Crystal; Space group; Theory; Remark; Result
Cs2FI; P4/mbm; rSCAN; -; "cell volume V (8 atoms) 332.2 Å³; volume per atom 41.52 Å³"
AgCu2Sn; F-43m, cubic; PBE; -; "unit-cell volume 263.7 Å³; number of atoms in the cell 16"
BaAu9Zn3; C2/m, monoclinic; r²SCAN; -; unit-cell volume (Z = 2) 484.9 Å³
La8Co2In; C2/m, monoclinic; r²SCAN; -; volume of the conventional unit cell (22 atoms) 660.0 Å³
Al2PAs; P3m1, trigonal; SevenNet-0 (machine-learned potential); -; "volume of the unit cell 265.7 Å³; number of formula units Z 3"
wurtzite CdSe; -; WC; -; "unit-cell volume (Z = 2) 112.2 Å³; volume per atom 28.06 Å³"
Fe8Ga; R-3; r²SCAN; -; "conventional cell volume (hexagonal axes) 321.6 Å³; number of formula units Z 3; volume per atom 11.91 Å³"
ordered GeTe0.75Se0.25; P2/c, monoclinic; r2SCAN+rVV10; -; conventional cell volume (16 atoms) 413.9 Å³
NiAs-type SnCu; P63/mmc; PET-OMat-S (machine-learned potential); -; "unit cell volume 77.64 Å³; number of formula units Z 2"
GeZrO3; R3m, rhombohedral; r²SCAN; doubtful: two programs disagree under PBEsol; unit cell volume (hexagonal axes, Z = 3) 215.5 Å³
Al2Mo3O12; R-3c, rhombohedral; r²SCAN; -; "volume of the conventional unit cell (hexagonal axes) 1638 Å³; number of formula units Z 6; volume per atom 16.06 Å³"
ScMo(PO4)3; R-3, rhombohedral; r²SCAN; -; "cell volume V (hexagonal axes) 1439 Å³; number of atoms in the cell 102; volume per atom 14.11 Å³"
Cu4BN2Cl; P4/mmm; MACE-MPA-0 (machine-learned potential); -; "conventional cell volume 100.8 Å³; number of atoms in the cell 8"
HfTi2N3; C2/m, monoclinic; PET-OMat-S (machine-learned potential); -; "unit-cell volume 250.1 Å³; number of formula units Z 4"
Ba3Cu2Sc2O5Se2; I4/mmm, tetragonal; r2SCAN+rVV10; -; unit cell volume (Z = 2) 478.5 Å³
CaMg14Zr; P-6m2; LDA; -; unit cell volume (Z = 1) 357.8 Å³